Computed values

We ran rVV10 on monoclinic NbTeS in Cm, #8 and found that its volume of the unit cell (Z = 4) is 279.6 Å³.